{"compound": "Ca1 Pt2", "space_group": "P6₃/mmc, No. 194", "method": "r2SCAN", "remark": "metallic, and in good metals electrons carry most of the heat", "K/G": 2.74, "vl [km/s]": 4.12, "speed of sound (transverse waves) [km/s]": 2.04, "Debye velocity [km/s]": 2.29, "Debye temperature (ΘD) [K]": 257, "minimal lattice thermal conductivity (k_min) [W/(m K)]": 0.65}
{"compound": "Ni2 Sc1 Si2", "space_group": "I4/mmm, No. 139", "method": "r2SCAN", "resistivity at 300 K with current parallel to a [micro-ohm cm]": 21, "ρc(300 K) [micro-ohm cm]": 11}
{"compound": "Ga1 La1 Rh2 Si1", "space_group": "P4/nmm, No. 129", "method": "r2SCAN", "average volume of lanthanum atoms by Bader partitioning [Å3]": 20.2, "average volume of rhodium atoms by Bader partitioning [Å3]": 20.5, "average volume of gallium atoms by Bader partitioning [Å3]": 15.3, "average volume of silicon atoms by Bader partitioning [Å3]": 13.8}
{"compound": "Ag1 Ba3 O9 Te2", "space_group": "P3̄m1, No. 164", "method": "r2SCAN", "density of states at the Fermi level [per eV per atom]": 0.059}
{"compound": "chalcopyrite cadmium germanium phosphide", "space_group": "I4̄2d, No. 122", "method": "r2SCAN", "occupied P 3p band center relative to the valence band maximum [eV]": -2.85}
{"compound": "Nb8Co2PdSb4", "space_group": "I-42m", "method": "r2SCAN", "cell volume per atom [Å³ per atom]": 18}
{"compound": "Ba2 Ge1 Se1", "space_group": "Cmcm, No. 63", "method": "r2SCAN", "cell volume per atom [Å³ per atom]": 36}
{"compound": "Al6 Cu3 Rh1", "space_group": "P3m1, No. 156", "method": "r2SCAN", "ε2^inter(3 eV)": 20, "ε2^inter(5 eV)": 6.9}
{"compound": "Co1 Ge2 Ho2", "space_group": "C2/m, No. 12", "method": "r2SCAN", "remark": "4f moments left out", "normalized volume derivative of the magnetic moment, (V/M)(dM/dV)": 1.59, "bulk modulus B [GPa]": 98.7}
{"compound": "Mg1 O8 Ru2 Sr1", "space_group": "P3̄m1, No. 164", "method": "r2SCAN", "average volume of strontium atoms by Bader partitioning [Å3]": 17.6, "average volume of magnesium atoms by Bader partitioning [Å3]": 4.7, "average volume of ruthenium atoms by Bader partitioning [Å3]": 12.8, "average volume of oxygen atoms by Bader partitioning [Å3]": 17.0}
{"compound": "C2 N1 Se3 Y6", "space_group": "C2/m, No. 12", "method": "r2SCAN", "C44 [GPa]": 81.8, "C55 [GPa]": 81.5, "C66 [GPa]": 69.8, "C15 [GPa]": -13.3, "C25 [GPa]": 13.3, "C35 [GPa]": 0.2}
{"compound": "Co1 Ge2 Ni3", "space_group": "P4mm, No. 99", "system": "under biaxial strain of +2.4% in the (001) plane, other dimensions fixed", "method": "PBEsol", "density of states N(E) averaged over approximately EF ± 0.2 eV [states/eV per atom]": 0.748, "strain energy [meV/atom]": 16.03, "⟨σ∥⟩ (tension positive) [GPa]": 8.576}
{"compound": "CeRu2Si2", "space_group": "I4/mmm", "system": "(001) surface, ending in Ce over Si", "method": "r2SCAN", "workfunction [eV]": 2.2}
{"compound": "RbCdP", "space_group": "P-6m2", "method": "r2SCAN", "density [g cm⁻³]": 4.183, "average distance from each atom to its closest neighbor [angstrom]": 2.933, "lattice parameter a [angstrom]": 4.409, "c [angstrom]": 5.397, "mean distance between the rubidium site and the 12 closest atoms [angstrom]": 3.710}
{"compound": "Mg1 Ni2 Sn1", "space_group": "P6₃/mmc, No. 194", "method": "r2SCAN", "DOS at the Fermi level (SOC included) [per eV per atom]": 0.46}
{"compound": "Ag5 Ni3", "space_group": "Cmmm, No. 65", "method": "PBEsol", "K0 [GPa]": 146}